Simulation summary

With BEEF-vdW, we obtain for a Mo atom occupying a Mn lattice site in cubic MnTiW₂ (F-43m) (substitution level 1/8) (remark: doubtful: it includes the strain energy of another functional's geometry) a substitution energy of 0.06 eV.

With HSE, we obtain for C12H12DyNaO12 (C2221) (remark: 4f levels left out) a calculated band gap of 3.77 eV.

With r2SCAN+rVV10, we obtain for monoclinic Br₆CsGe₂Na (C2/c) a quadrupole coupling size (Na) of 2.41 MHz, a highest NQR line (Na) of 1.24 MHz, a field gradient Vzz (Ge) of -9.56 ×10²¹ V/m², a field gradient's asymmetry (Ge) of 0.45, a quadrupole coupling size (Ge) of 45.3 MHz and a highest NQR line (Ge) of 7.42 MHz.

With GGA-PBEsol, we obtain for tetragonal GeN₄SiSr₂ (I-4) a longitudinal speed of sound in a polycrystal of 6.498 km/s, a transverse speed of sound in a polycrystal of 3.603 km/s and an elastic Debye temperature of 501.1 K.

Calculations on BaVO2(PO4) (P21/c) (at 300 K) with r²SCAN yield a lattice thermal conductivity of 1.7 W/(m K), an isotopically pure lattice thermal conductivity of 1.7 W/(m K), a lattice thermal conductivity in 100 nm grains of 1.4 W/(m K), a lattice thermal diffusivity of 0.84 mm²/s, an isochoric heat capacity of 2.07 MJ/(m³ K) and a heat capacity weighted anharmonic linewidth percent of frequency of 2.5.

Calculations on cubic KO₃Ru (Pm-3m) with r²SCAN yield a formation energy of -1.36 eV per atom.

With r²SCAN, we obtain for a neutral Ru vacancy in Mo2CrRuN4 (P3m1) (32-atom cell, from the pure elements) a formation energy of -2.54 eV.

Calculations on Rb4KTl3Cl8 (R-3m) with r2SCAN+rVV10 yield a hole mass (in the ab plane) of 4.6 m_e and a hole mass (along c) of 5.3 m_e.

With HSE06 with spin–orbit coupling, we obtain for electrons in Y3ScO6 (Ia-3) a Seebeck coefficient at 600 K (doping 1e+18 per cm³) of -527 μV/K, a Seebeck coefficient at 600 K (doping 1e+19 per cm³) of -330 μV/K, a Seebeck coefficient at 600 K (doping 1e+20 per cm³) of -150 μV/K and a Seebeck coefficient at 600 K (doping 1e+21 per cm³) of -41 μV/K.

Calculations on monoclinic AlAs₂Ge₂LiSi₅ (C2/m) with HSE yield a lattice thermal conductivity in its best direction at 300 K by the Boltzmann equation in HSE06 of 19.55 W/(m K).

With r2SCAN with spin–orbit coupling, we obtain for holes in the valence band of monoclinic praseodymium orthoniobate (PrNbO₄) (C2/c) a Seebeck coefficient at 600 K (doping 1e+18 per cm³) of 770 μV/K, a Seebeck coefficient at 600 K (doping 1e+19 per cm³) of 572 μV/K, a Seebeck coefficient at 600 K (doping 1e+20 per cm³) of 374 μV/K and a Seebeck coefficient at 600 K (doping 1e+21 per cm³) of 186 μV/K.

With optB86b-vdW, we obtain for tetragonal RuSi₂V₅ (P-4m2) (lattice parameters set to V₅RuGe₂ values) a density of states within about 0.2 eV of the Fermi level of 0.548 states/eV per atom.

Calculations on C12H12CoN10O10S2 (P-1) with r2SCAN+rVV10 yield an other spins edge below the valence band top of 0.27 eV and an other spins edge above the conduction band bottom of 1.03 eV.

With r²SCAN, we obtain for orthorhombic AgAl₅ (Pmmm) a nearest neighbours (Al–Al) of 2.79 Å and a nearest neighbours (Ag–Al) of 2.85 Å.

Calculations on monoclinic Cs₃Se₃Tl (C2/m) with r2SCAN+rVV10 yield an electron density of states mass of 0.40 m_e, an effective density of conduction states at 300 K of 6.3e+18 per cm³, a distance to the next conduction band of 0.36 eV, a hole mass of 3.5 m_e, a hole density of states mass of 7.6 m_e and an effective density of valence states at 300 K of 5.2e+20 per cm³.

With r2SCAN with HSE06 band edges, we obtain for an O interstitial in K2NiF4-type distrontium titanate (at the chemical potential limit most favorable to the defect) a formation energy with Fermi level at valence band top (charge +1) of 0.96 eV, a formation energy with Fermi level at valence band top (charge 0) of 1.90 eV, a formation energy with Fermi level at valence band top (charge -1) of 4.59 eV and a formation energy with Fermi level at valence band top (charge -2) of 6.79 eV.

Calculations on the zinc oxide (10-10)/arsenic telluride (100) interface with r2SCAN+rVV10 with HSE06 band edges yield a valence offset (film less substrate) of -1.51 eV and a conduction offset (film less substrate) of 0.35 eV.

With r²SCAN, we obtain for orthorhombic B₇CoNb₃ (Cmcm) an elastic constant (C44) of 188 GPa, an elastic constant (C55) of 201 GPa and an elastic constant (C66) of 181 GPa.

Calculations on the (001) surface of monoclinic AgAuTe (C2/m) (film 22.2 angstroms in thickness) with DFT-LDA (remark: doubtful: it includes the strain energy of another functional's geometry) yield a surface energy of 0.56 J/m².

With r2SCAN+rVV10 and r2SCAN, we obtain for trigonal BaCu₂GeSe₄ (P3₁21) an elastic constant (C11) of 88.1 GPa, an elastic constant (C12) of 33.3 GPa, an elastic constant (C13) of 36.8 GPa, an elastic constant (C33) of 93.7 GPa, an elastic constant (C44) of 27.1 GPa and an elastic constant (C14) of 0.5 GPa.

Calculations on the (001) surface of tetragonal AgCuGeHgS₄ (I-4) with r2SCAN+rVV10 yield a surface energy of 0.47 J/m².

Calculations on triclinic CaGeO₅Zr (P-1) with r²SCAN yield a net magnetic moment of 0.00 μB per atom.

Calculations on monoclinic Ga₂GeO₇Sr₂ (P2₁) with r²SCAN yield a net magnetic moment of 0.00 μB per atom.

With r²SCAN, we obtain for orthorhombic La₃Pd₃Zn₈ (Immm) a states at the Fermi level of 0.56 per eV per atom.